RPA+ on r2SCAN's orbitals predicts that diffusion of O-site N via O vacancies in θ-alumina (charge state +1) (remark: this method missed its lab check) has a ΔE_m ([0 1 0] direction) of 2.96 eV.